Q: What does r2SCAN + SOC give for orthorhombic K8P2Po [Immm]?
A: The valence spin splitting is 0.00 meV, the valence spin splitting coefficient α is 0.00 eV Å, the conduction spin splitting is 0.00 meV and the conduction spin splitting coefficient α is 0.00 eV Å.

Q: What does r2SCAN+rVV10 give for orthorhombic Ba5PtAs2O [Cmc21]?
A: The electrons per atom (filled shells, Ba 5p) is 5.9, the band centre from the valence band top (filled shells, Ba 5p) is -13.12 eV, the electrons per atom (filled shells, Pt 5d) is 9.6, the band centre from the valence band top (filled shells, Pt 5d) is -2.22 eV, the electrons per atom (filled shells, As 4s) is 1.8 and the band centre from the valence band top (filled shells, As 4s) is -8.89 eV.

Q: What does r2SCAN+rVV10 give for monoclinic TlFeSe2 [C2/m]?
A: The electrons per atom (filled shells, Tl 6s) is 1.9, the band centre from the valence band top (filled shells, Tl 6s) is -4.72 eV, the electrons per atom (filled shells, Tl 6p) is 1.0, the electrons per atom (filled shells, Fe 3d) is 6.3, the band centre from the valence band top (filled shells, Fe 3d) is -3.55 eV and the electrons per atom (filled shells, Se 4p) is 4.6.

Q: What does r2SCAN give for tetragonal MnRhAl2 [P4/mmm]?
A: The electrons per atom (filled shells, Mn 3d) is 5.9, the band centre from the Fermi level (filled shells, Mn 3d) is -2.27 eV, the electrons per atom (filled shells, Rh 4d) is 8.5, the band centre from the Fermi level (filled shells, Rh 4d) is -3.25 eV, the electrons per atom (filled shells, Al 3p) is 2.2 and the band centre from the Fermi level (filled shells, Al 3p) is -4.12 eV.